Computed values

crystal & space group & functional & result \\
\hline
vanadium dioxide fluoride & #1 & r2SCAN & unit cell volume 99.36 Å³; number of formula units Z 2; volume per atom 12.42 Å³ \\
MgInSiN3 & P21 & r2SCAN & unit cell volume (12 atoms) 144.7 Å³ \\
ordered Sr₀.₇₅Ca₀.₂₅Te & #65 & PBEsol & unit cell volume (16 atoms) 558.6 Å³; volume per atom 34.92 Å³ \\
AgCuAs₂Te₂ & #31 & r²SCAN+D4 & unit cell volume (Z = 2) 317.0 Å³; volume per atom 26.41 Å³ \\
La2Ni4Al3Si & P-4m2 & r2SCAN & unit cell volume 172.2 Å³; number of atoms in the cell 10; volume per atom 17.22 Å³ \\
MoSi2-type Zr₂Pd & #139 & vdW-DF2 & unit cell volume (Z = 2) 128.9 Å³; volume per atom 21.49 Å³ \\
ZrPt₂Mg & #131 & HSE06 & unit cell volume 278.9 Å³; number of formula units Z 4 \\
KTl2AgH4 & Imm2 & PET-MAD-S 1.6 (machine-learned potential) & unit cell volume 293.8 Å³; number of atoms in the cell 16; volume per atom 18.36 Å³ \\